formula & symmetry & system & functional & mean surface energy [J/m²] & mean tensile surface stress averaged over directions [N/m] \\
\hline
fluorite-type CuAl2 & Fm-3m & (100) surface, ending in 2 Al over Cu and, on the other side, ending in Cu over 2 Al & DFT-r2SCAN & 1.76 & 0.6 \\
rhombohedral NiCr₃(SO₄)₆ & R3, no. 146 & (101̄1) facet, terminated by 2 O, with SO beneath and, on the other side, O-terminated, with CrO beneath & DFT-r2SCAN & 0.79 & -0.5 \\
HfZrO4 & I41md & (211) surface, ending in O over Hf, O, O and Zr & DFT-r2SCAN & 1.64 & -0.4 \\